Computed values

Formula; Space group; Method; Result
PtRh; Pmmn; r2SCAN; "cell volume 58.04 Å³; number of atoms in the cell 4"
CoRu2Si; F-43m; r2SCAN; "unit cell volume 206.4 Å³; number of formula units Z 4"
Rh8Fe; I4/mmm; r2SCAN; cell volume (18 atoms) 244.8 Å³
GeSnO3; Pm-3m; PBEsol; volume of the unit cell (5 atoms) 63.95 Å³
ScBa2AsO6; Fm-3m; r2SCAN; "conventional cell volume 514.3 Å³; number of atoms in the cell 40; volume per atom 12.86 Å³"
In4PAsSb2; R3m; r2SCAN; "cell volume V (hexagonal axes, 24 atoms) 745.6 Å³; volume per atom 31.07 Å³"
Zr3O2; R-3c; r2SCAN; volume of the unit cell (hexagonal axes, 30 atoms) 431.3 Å³
W2Sc5C7; Cmmm; r2SCAN; "unit cell volume 351.4 Å³; number of atoms in the cell 28"
NiK4P2S8; P-1; r2SCAN+rVV10; "unit cell volume 374.4 Å³; number of formula units Z 1; volume per atom 24.96 Å³"
ZrHf2C3; C2/m; PBE; unit cell volume (Z = 2) 153.4 Å³
Cu3Pt12Fe; P4/mmm; r2SCAN; "unit-cell volume 231.7 Å³; number of formula units Z 1"
CrAgSeTe; Cm; PBEsol; "unit-cell volume 184.2 Å³; number of formula units Z 2"
InIr2Ge; P4/mmm; AM05; "cell volume 61.36 Å³; number of formula units Z 1"
alpha-MoB2; P6/mmm; r2SCAN; "cell volume V 26.26 Å³; number of formula units Z 1"
NbIn2O5; Pc; r2SCAN; unit cell volume (Z = 8) 908.2 Å³
rocksalt YSb; Fm-3m; LDA; unit cell volume (Z = 4) 223.2 Å³
AlCo4Hf3; R-3m; PBEsol; cell volume V (hexagonal axes, Z = 3) 343.9 Å³
Sn4Ga3MgBa2; P-4m2; r2SCAN; cell volume (10 atoms) 278.5 Å³
ZnHgSeTe; R3m; PBE; unit cell volume (hexagonal axes, 12 atoms) 360.8 Å³
ZnAg2SiS2TeSe; Cm; r2SCAN; unit cell volume (16 atoms) 378.9 Å³
MoSeTe; P6_3mc; r2SCAN+D3(BJ); "unit-cell volume 136.6 Å³; number of atoms in the cell 6"
Al2MnO4 spinel; Fd-3m; vdW-DF3-opt2; "cell volume V 555.5 Å³; number of formula units Z 8"
PbSnHf2Si4O16; Imm2; SevenNet-l3i5 (machine-learned potential); "volume of the unit cell (48 atoms) 500.4 Å³; volume per atom 10.43 Å³"
2H-WSSe; P6_3mc; LDA; unit cell volume (6 atoms) 109.5 Å³